First-principles data

* TbSeO3Cl (Pnma): DFT (r2SCAN) hole Fröhlich coupling constant 7.38, mean LO phonon frequency ωLO 43 meV
* BiF3 (Pnma): DFT (r2SCAN) hole Fröhlich coupling constant 9.80, mean LO phonon frequency ωLO 51 meV